formula; symmetry; method; remark; result
chromium gallium carbide; R-3m; TM; other calculations of this phase find no net moment; magnetic moment per formula unit 1.76 μB
Sc2CoIr; Fm-3m; r²SCAN; -; total spin moment 0.00 μB/formula unit
Mn2Ni5Ge; Pbam; r²SCAN; -; net magnetic moment 10.27 μB/formula unit
PdInSb; F-43m; r2SCAN+rVV10; -; magnetic moment 0.00 μB/formula unit
Co3Ir; Pm-3m; GGA-PBEsol; -; net moment 3.54 μB per formula unit
Ba2AsF; Pca21; HSE06+D3; -; total spin moment 0.00 μB/formula unit
MnCN2; R-3m; r2SCAN+rVV10; -; total magnetic moment 0.00 μB per formula unit
NpPd5Al2; I4/mmm; r²SCAN; -; magnetic moment 0.00 μB per formula unit
NIBr; C2/m; r2SCAN+rVV10; -; net magnetic moment 0.00 μB per formula unit
Mg3ZnO4; Cm; r²SCAN; -; net moment 0.00 μB per formula unit
iron(III) tantalate; Cmcm; HSE; another spin order may be lower; net moment per formula unit 5.00 μB
Na2CuAsS4; Pc; r2SCAN+rVV10; -; net moment 0.00 μB/formula unit
Hf3TiC4; Pm-3m; r²SCAN; -; total magnetic moment 0.00 μB/formula unit
NpIr2; Fd-3m; r²SCAN; -; total magnetic moment 3.57 μB per formula unit
Cs6ZnTl6Ge6; R-3m; r²SCAN; -; magnetic moment 0.00 μB per formula unit
quaternary Heusler CrFeCoGa; -; GGA-PBEsol; doubtful; net magnetic moment 6.24 μB/formula unit